First-principles data

When Cl on O's site in SnHPO4 (P21/c) (site 4e at 0.49 0.08 0.77) is calculated with DD-RSH-CAM, the ε(+1/-1) − E<sub>v</sub> is 3.25 eV and the E<sub>c</sub> − ε(+1/-1) is 2.43 eV.
We ran HSE06 on O vacancy in SrMgP3O2N5 (P21/c) (site 4e at 0.28 0.55 0.45) and found that its ε(+2/0) − E<sub>v</sub> is 1.44 eV and its E<sub>c</sub> − ε(+2/0) is 4.18 eV.
We ran r2SCAN with HSE06 band edges on an aluminum atom occupying a lead lattice site (AlPb) in O<sub>6</sub>PbTi<sub>2</sub> (C2/m, #12) and found that its ε(+3/-1) − E<sub>v</sub> is 1.31 eV and its E<sub>c</sub> − ε(+3/-1) is 0.92 eV.
When the hydrogen-tungsten pair (H<sub>i</sub>–W<sub>Hf</sub>) in ordered Hf<sub>0.5</sub>Zr<sub>0.5</sub>O<sub>2</sub> (Pc, #7) (ordered alloy) is calculated with r2SCAN (remark: some electrons of W_Hf–H_i(-3) may be the host's own), the ε(-2/-3) − E<sub>v</sub> is 4.15 eV.
When the tantalum-gallium pair (TaZr–GaZr) in m-O<sub>2</sub>Zr is calculated with PBE0 (remark: the host may rearrange around Ga_Zr–Ta_Zr(+2)), the ε(+2/+1) − E<sub>v</sub> is 0.75 eV.
When a sulfur antisite on the mercury site (SHg) in ordered Mg<sub>0.8</sub>Hg<sub>0.2</sub>S (R3m, #160) is calculated with r2SCAN with HSE06 band edges (remark: further charges may be stable), the ε(+2/+1) − E<sub>v</sub> is 0.14 eV, the E<sub>c</sub> − ε(+2/+1) is 2.15 eV, the ε(+1/0) − E<sub>v</sub> is 0.66 eV, the E<sub>c</sub> − ε(+1/0) is 1.63 eV, the ε(0/-2) − E<sub>v</sub> is 1.52 eV and the E<sub>c</sub> − ε(0/-2) is 0.76 eV.
When a sulfur atom occupying a phosphorus lattice site (SP) in Ag<sub>3</sub>Ge<sub>3</sub>P<sub>6</sub>Sn<sub>2</sub> (I-43m, #217) is calculated with r2SCAN with HSE06 band edges (remark: further charges may be stable), the ε(+1/-1) − E<sub>v</sub> is 0.45 eV and the E<sub>c</sub> − ε(+1/-1) is 0.05 eV.
When an oxygen-site vacancy (VO) in O<sub>25</sub>P<sub>6</sub>Si<sub>5</sub> (R-3, #148) (18f (0.06, 0.21, 0.96)) is calculated with r2SCAN with HSE06 band edges (remark: further charges may be stable), the ε(+2/0) − E<sub>v</sub> is 2.71 eV, the E<sub>c</sub> − ε(+2/0) is 5.13 eV, the ε(0/-1) − E<sub>v</sub> is 7.13 eV, the E<sub>c</sub> − ε(0/-1) is 0.71 eV, the ε(-1/-2) − E<sub>v</sub> is 7.74 eV and the E<sub>c</sub> − ε(-1/-2) is 0.10 eV.
We ran r2SCAN+rVV10 with HSE06 band edges on a cadmium-site vacancy (VCd) in AgCd<sub>2</sub>InSe<sub>4</sub> (I-42m, #121) (remark: further charges may be stable) and found that its ε(-1/-2) − E<sub>v</sub> is 0.66 eV and its E<sub>c</sub> − ε(-1/-2) is 0.53 eV.
We ran HSE06 on a tellurium antisite on the gallium site (TeGa) in Ga<sub>2</sub>S<sub>2</sub>Te (Cc, #9) (Wyck. 4a, frac. coords. 0 0.07 0) (remark: further charges may be stable) and found that its ε(-1/-2) − E<sub>v</sub> is 2.14 eV, its E<sub>c</sub> − ε(-1/-2) is 0.39 eV, its ε(-2/-3) − E<sub>v</sub> is 2.39 eV and its E<sub>c</sub> − ε(-2/-3) is 0.14 eV.
When an arsenic atom occupying a sulfur lattice site (AsS) in P<sub>2</sub>S<sub>6</sub>Zr (P4<sub>2</sub>/m, #84) (4j site at (0.18, 0.84, 0)) is calculated with HSE06, the ε(+2/+1) − E<sub>v</sub> is 0.08 eV, the E<sub>c</sub> − ε(+2/+1) is 2.43 eV, the ε(+1/0) − E<sub>v</sub> is 1.23 eV, the E<sub>c</sub> − ε(+1/0) is 1.27 eV, the ε(0/-1) − E<sub>v</sub> is 1.43 eV and the E<sub>c</sub> − ε(0/-1) is 1.07 eV.
We ran r2SCAN with HSE06 band edges on a silicon atom occupying a phosphorus lattice site (SiP) in hexagonal Li<sub>3</sub>P (P6<sub>3</sub>/mmc, #194) and found that its ε(+1/0) − E<sub>v</sub> is 0.25 eV, its E<sub>c</sub> − ε(+1/0) is 1.05 eV, its ε(0/-1) − E<sub>v</sub> is 0.82 eV and its E<sub>c</sub> − ε(0/-1) is 0.48 eV.
When Cu vacancy in KCu2NbSe4 (Ama2) (site 4b at 0.25 0.39 0.25) is calculated with r2SCAN+rVV10 with HSE06 band edges, the ε(0/-1) − E<sub>v</sub> is 0.13 eV and the E<sub>c</sub> − ε(0/-1) is 2.08 eV.
When the titanium-fluorine pair (TiHf–FO) in HfO<sub>4</sub>Si (I4<sub>1</sub>/amd, #141) is calculated with r2SCAN, the ε(+1/0) − E<sub>v</sub> is 2.86 eV, the ε(0/-1) − E<sub>v</sub> is 5.06 eV and the ε(-1/-3) − E<sub>v</sub> is 5.74 eV.
We ran r2SCAN+rVV10 with HSE06 band edges on an yttrium atom occupying a strontium lattice site (YSr) in AgLaSSe<sub>2</sub>Sr (Cmcm, #63) and found that its ε(+1/0) − E<sub>v</sub> is 2.26 eV and its E<sub>c</sub> − ε(+1/0) is 0.05 eV.
When the V(N) defect in Ho2Si4CN6 (P21/c, No. 14) (site 4e at 0.26 0.53 0.78) is calculated with HSE06 (remark: further charges may be stable; 4f levels left out), the ε(+3/+1) − E<sub>v</sub> is 1.03 eV, the E<sub>c</sub> − ε(+3/+1) is 3.39 eV, the ε(+1/-1) − E<sub>v</sub> is 3.50 eV and the E<sub>c</sub> − ε(+1/-1) is 0.92 eV.
We ran HSE06 on a hydrogen interstitial (H<sub>i</sub>) in baddeleyite-type O<sub>2</sub>Ti (P2<sub>1</sub>/c, #14) (remark: further charges may be stable) and found that its ε(+1/0) − E<sub>v</sub> is 3.30 eV and its E<sub>c</sub> − ε(+1/0) is 0.54 eV.
When a manganese atom occupying a zinc lattice site (MnZn) in NaO<sub>4</sub>PZn (P2<sub>1</sub>/c, #14) is calculated with DD-RSH-CAM, the ε(+1/0) − E<sub>v</sub> is 2.45 eV and the E<sub>c</sub> − ε(+1/0) is 6.56 eV.
When a nitrogen atom occupying a sulfur lattice site (NS) in rhombohedral MoS<sub>2</sub> (Wyck. 3a, frac. coords. 0 0 0.25) is calculated with r2SCAN+rVV10 with HSE06 band edges, the ε(0/-1) − E<sub>v</sub> is 0.15 eV and the E<sub>c</sub> − ε(0/-1) is 1.27 eV.
When a magnesium antisite on the barium site (MgBa) in 1:2 ordered perovskite Ba<sub>3</sub>MgNb<sub>2</sub>O<sub>9</sub> (2d (1/3, 2/3, z) with z = 0.33) is calculated with r2SCAN with HSE06 band edges (remark: further charges may be stable), the ε(+2/0) − E<sub>v</sub> is 0.88 eV and the E<sub>c</sub> − ε(+2/0) is 3.40 eV.
When a niobium-site vacancy (VNb) in Ba<sub>4</sub>Nb<sub>2</sub>O<sub>12</sub>Te (R3m, #160) (Wyck. 3a, frac. coords. 0 0 0.29) is calculated with HSE06, the ε(+1/0) − E<sub>v</sub> is 0.75 eV, the E<sub>c</sub> − ε(+1/0) is 3.68 eV, the ε(-2/-5) − E<sub>v</sub> is 1.67 eV and the E<sub>c</sub> − ε(-2/-5) is 2.76 eV.
When N on Te's site in Cu2HgSiTe2Se2 (C2) is calculated with HSE06, the ε(0/-1) − E<sub>v</sub> is 0.02 eV and the E<sub>c</sub> − ε(0/-1) is 0.81 eV.
When a selenium self-interstitial (Se<sub>i</sub>) in OSeTh (P4/nmm, #129) is calculated with r2SCAN with HSE06 band edges (remark: further charges may be stable), the ε(+2/0) − E<sub>v</sub> is 0.35 eV and the E<sub>c</sub> − ε(+2/0) is 1.26 eV.
When a nitrogen atom occupying a tellurium lattice site (NTe) in chalcopyrite CuInTe<sub>2</sub> is calculated with r2SCAN+rVV10 with HSE06 band edges, the ε(0/-1) − E<sub>v</sub> is 0.04 eV and the E<sub>c</sub> − ε(0/-1) is 0.98 eV.
We ran DD-RSH-CAM on a niobium antisite on the lutetium site (NbLu) in fergusonite LuNbO<sub>4</sub> (C2/c, #15) and found that its ε(+2/+1) − E<sub>v</sub> is 3.57 eV, its E<sub>c</sub> − ε(+2/+1) is 2.73 eV, its ε(+1/0) − E<sub>v</sub> is 4.72 eV, its E<sub>c</sub> − ε(+1/0) is 1.57 eV, its ε(0/-1) − E<sub>v</sub> is 5.67 eV and its E<sub>c</sub> − ε(0/-1) is 0.63 eV.
We ran r2SCAN with HSE06 band edges on F on O's site in V2O5 (Cc) (site 4a at 0.39 0.24 0.61) (remark: further charges may be stable) and found that its ε(+1/0) − E<sub>v</sub> is 2.62 eV and its E<sub>c</sub> − ε(+1/0) is 0.35 eV.
We ran HSE06 on a germanium-site vacancy (VGe) in Ga<sub>2</sub>GeO<sub>5</sub> (Cmcm, #63) and found that its ε(-2/-4) − E<sub>v</sub> is 3.50 eV and its E<sub>c</sub> − ε(-2/-4) is 1.05 eV.
When Al on Zn's site in MgZn3S4 (I-42m) (site 2b at 0 0 0.5) is calculated with DD-RSH-CAM (remark: further charges may be stable), the ε(+1/-1) − E<sub>v</sub> is 4.34 eV and the E<sub>c</sub> − ε(+1/-1) is 0.07 eV.
When a nitrogen antisite on the oxygen site (NO) in Zn(NH<sub>3</sub>)CO<sub>3</sub> (Pna2<sub>1</sub>, #33) (Wyck. 4a, frac. coords. 0.01 0.11 0.72) is calculated with r2SCAN+rVV10 with HSE06 band edges, the ε(0/-1) − E<sub>v</sub> is 2.91 eV and the E<sub>c</sub> − ε(0/-1) is 2.89 eV.
When an oxygen atom occupying a nitrogen lattice site (ON) in antiperovskite BiCa<sub>3</sub>N (Pm-3m, #221) is calculated with DD-RSH-CAM, the ε(+1/0) − E<sub>v</sub> is 1.08 eV and the E<sub>c</sub> − ε(+1/0) is 0.00 eV.
When a sulfur-site vacancy (VS) in GeS<sub>2</sub> (I-42d, #122) is calculated with HSE06, the ε(+2/0) − E<sub>v</sub> is 0.92 eV, the E<sub>c</sub> − ε(+2/0) is 2.78 eV, the ε(0/-1) − E<sub>v</sub> is 2.41 eV, the E<sub>c</sub> − ε(0/-1) is 1.29 eV, the ε(-1/-2) − E<sub>v</sub> is 2.59 eV and the E<sub>c</sub> − ε(-1/-2) is 1.11 eV.
We ran HSE06 on a tellurium antisite on the zinc site (TeZn) in S<sub>2</sub>TeZn<sub>3</sub> (Cc, #9) (Wyck. 4a, frac. coords. 0.04 0.4 0.03) and found that its ε(-1/-2) − E<sub>v</sub> is 1.91 eV and its E<sub>c</sub> − ε(-1/-2) is 0.66 eV.